Compound; Method; E_v(BaO) - E_v(La2Sn2O7) [eV]; E_c(BaO) - E_c(La2Sn2O7) [eV]
pyrochlore La2Sn2O7 (100) with a cubic BaO (100) overlayer; r²SCAN+rVV10 with HSE06 band edges; 1.02; -0.195